Crystal; Symmetry; Theory; Result; observed
AgIn2; Fm-3m; OFR2; calculated band gap 0.00 eV; AgIn2 (C16, I4/mcm): band gap = 0 eV (a metal, no gap)
Ba2TiSi2O8; P4bm; r2SCAN shifted to the HSE06 gap; "static index of refraction (electronic only) 1.75; ε_inf 3.05; refractive index at a wavelength of 589 nm 1.77; Δn(λ → ∞) 0.054; Δn(589 nm) 0.056; Abbe number 52"; refractive index = 1.775 (fresnoite), size of the birefringence = 0.01 (fresnoite, single crystal, at 589 nm, synthetic)